Crystal & Symmetry & Method & Imaginary part of the film's refractive index at 248 nm & Refractive index n of the film at 248 nm \\
\hline
tetragonal ZrPb6O8 & I4/mmm & r2SCAN with the gap of HSE06, with independent particles & 1.63 & 2.93 \\
tetragonal Bi2CdPt2Th & I-42d & r2SCAN+rVV10, with independent particles & 2.51 & 2.25 \\